LaOSe [Cmce]
functional: DFT-r2SCAN
net magnetic moment μ: 0.00 μ_B/atom